First-principles data

## Ta4CoSi (space group I422)
DFT-LDA results
unit-cell volume (Z = 2): 182.4 Å³
volume per atom: 15.20 Å³

## Pd6Au2Si (space group Amm2)
r2SCAN meta-GGA results
unit cell volume: 278.1 Å³
number of formula units Z: 2

## Zn3WN4 (space group I-42m)
DFT (PBEsol) results
unit cell volume: 191.9 Å³
number of atoms in the cell: 16

## Ga2Al4SbAs5 (space group P3m1)
DFT (PBEsol) results
unit cell volume (Z = 1): 286.6 Å³

## ZrO2 (space group Pca21)
PET-OMAD-S (machine-learned potential) results
conventional cell volume (12 atoms): 134.5 Å³

## cesium tetraiodoaluminate (space group Pnma)
HSEsol results
unit cell volume: 1130 Å³
number of formula units Z: 4

## Cs4KCuBi2 (space group R-3m)
DFT (PBEsol) results
volume of the unit cell (hexagonal axes): 1053 Å³
number of formula units Z: 3

## Ra2FeGeO6 (space group P21)
r2SCAN meta-GGA results
unit cell volume: 361.2 Å³
number of atoms in the cell: 20

## LaPdSn3 (space group I4mm)
r2SCAN meta-GGA results
unit cell volume: 257.3 Å³
number of atoms in the cell: 10

## ScIn3O6 (space group Cm)
SCAN results
unit-cell volume (Z = 2): 257.4 Å³

## delafossite YCuO2 (space group R-3m)
r²SCAN+D3(BJ)-ATM results
cell volume (hexagonal axes, 12 atoms): 182.4 Å³

## lead sulfide (space group R3m)
r2SCAN meta-GGA results
volume of the unit cell (hexagonal axes): 964.7 Å³
number of atoms in the cell: 30
volume per atom: 32.16 Å³

## RuIr (space group Pmma)
MACE-MPA-0 (machine-learned potential) results
unit-cell volume: 56.35 Å³
number of atoms in the cell: 4

## BaLa2Cd (space group P4mm)
AM05 results
unit cell volume (Z = 1): 144.4 Å³
volume per atom: 36.10 Å³

## Heusler TiCo2Al (space group Fm-3m)
DFT-LDA results
remark: doubtful
cell volume (16 atoms): 185.6 Å³
volume per atom: 11.60 Å³

## GeO2 (space group Pbca)
MACE-MPA-0 (machine-learned potential) results
unit cell volume: 242.5 Å³
number of atoms in the cell: 24